Calculated properties

## Pd8CuGe2 (Immm)
r²SCAN results
energy above hull: 27 meV/atom
cohesive energy: 4.36 eV/atom
states at Fermi level: 0.39 per eV per atom
unenhanced Sommerfeld coefficient: 10.2 mJ/(mol K²)
density: 10.8 g/cm³

## Sn<sub>2</sub>SrBa<sub>2</sub> (P4/mbm)
r²SCAN results
energy above hull: 93 meV/atom
cohesive energy: 3.20 eV/atom
states at Fermi level: 0.84 per eV per atom
unenhanced Sommerfeld coefficient: 9.85 mJ/(mol K²)
density: 4.80 g/cm³
formation energy with spin-orbit coupling: -0.725 eV/atom